Calculated properties

[HSE] BiFe2OsO8 (space group Cmmm): calculated energy band gap = 0.83 eV
[r²SCAN] BaMgGa (space group P-62m, no. 189): magnetization M = 0.00 μB per atom
[r²SCAN] LaY2Zn4Si4 (space group Immm, no. 71): interband ε2 averaged over 800–2500 nm = 24
[r2SCAN+rVV10] (Ta2O5)0.242(SiO2)0.46(HfO2)0.298 glass (remark: a learned potential made the glass): mass per unit volume = 5.755 g cm⁻³, Young modulus = 76.997 GPa, ⟨CN_cation⟩ = 5.011, bond length averaged over all bonds = 1.882 Å, formation energy = -3.131 eV per atom
[r²SCAN] LaYPt2 (space group Amm2), +1.6% biaxial strain in the (001) plane: minimum optical phonon frequency ω_min at the Γ point (imaginary modes negative) = 62.56 1/cm
[MGGAC] Tl2BaCd2Se4 (space group C2/m, no. 12), using the Cs2BaCd2Se4 cell parameters: calculated energy band gap = 2.29 eV
[r²SCAN] NiCo4S8 (space group F-43m): largest sphere-integrated spin magnetic moment = 0.52 μB
[r²SCAN] MnRhSn4 (space group I422) (remark: metallic, and in good metals electrons carry most of the heat): bulk/shear modulus ratio = 1.71, speed of longitudinal sound waves = 4.20 km s⁻¹, shear wave velocity = 2.41 km s⁻¹, vm = 2.67 km s⁻¹, θD = 292 K, glass limit of κ_lat = 0.68 W m-1 K-1
[r2SCAN+rVV10] KBaInBr6 (space group P-31c, no. 163): principal EFG component Vzz at the K site = 0.45 ×10²¹ V/m², potassium electric field gradient (EFG) asymmetry parameter = 0.00, modulus of the potassium nuclear quadrupole coupling e²Qq/h = 0.656 MHz, K NQR frequency ν_NQR (highest line) = 0.328 MHz, principal EFG component Vzz at the Ba site = 6.47 ×10²¹ V/m², barium electric field gradient (EFG) asymmetry parameter = 0.00
[OFR2] PdSi2 (space group I4/mmm, no. 139): formation energy per atom = 0.08 eV per atom
[r2SCAN with HSE06 band edges] CaCuP (space group P6_3/mmc, no. 194), Ca-site La (LaCa), in the growth regime where the defect forms most readily: formation energy with the Fermi level at midgap = 0.78 eV
[r²SCAN] BiSiF7 (space group P2_1, no. 4), at T = 300 K: lattice thermal conductivity κL in the a direction = 1.1 W m-1 K-1, κL along b = 1.3 W m-1 K-1, LTC along the c-axis = 0.99 W m-1 K-1
[r2SCAN+rVV10] PbAuF5 (space group C2/c, no. 15): principal EFG component Vzz at the Pb site = 22.9 ×10²¹ V/m², lead electric field gradient (EFG) asymmetry parameter = 0.63
[r²SCAN] Ca2Ag3Au4 (space group Fmmm, no. 69): density of states at the Fermi energy = 0.30 per eV per atom
[r2SCAN with HSE06 band edges] Zn2MoO4(TeO3) (space group P2_1, no. 4), Te on the Zn site (TeZn), site 2a: 0.02 0 0.26 (remark: further charges may be stable): double acceptor level (-/2-) above Ev = 3.89 eV, double acceptor level (-/2-) below Ec = 0.91 eV
[MACE-MPA-0 (machine-learned potential)] full-Heusler MnPd2Sn: formation energy per atom = -0.43 eV per atom